Computed values

ScBiO3 [C2/m] by DFT (LDA) -> volume of the conventional unit cell (Z = 4) 275.1 Å³
Sc3Zn4 [I4/mmm] by MACE-MPA-0 (machine-learned potential) -> volume of the conventional unit cell 256.4 Å³, number of atoms in the cell 14, volume per atom 18.32 Å³
GaAlN2 [P3m1] by DFT-r2SCAN -> volume of the conventional unit cell (4 atoms) 43.67 Å³
Y2CuO2 [I4/mmm] by r2SCAN+D3(BJ) -> volume of the conventional unit cell 173.9 Å³, number of formula units Z 2, volume per atom 17.39 Å³
NaAlSi [P4/nmm] by PET-MAD-S 1.6 (machine-learned potential) -> volume of the conventional unit cell (6 atoms) 123.7 Å³
Nb3CB2 [Amm2] by PET-OMAD-S (machine-learned potential) -> volume of the conventional unit cell (Z = 4) 285.8 Å³
Na3InAs2 [Ibam] by r2SCAN+rVV10 -> volume of the conventional unit cell 600.7 Å³, number of atoms in the cell 24
SeS2 [Pa-3] by PBEsol+D3(BJ) -> volume of the conventional unit cell 225.0 Å³, number of atoms in the cell 12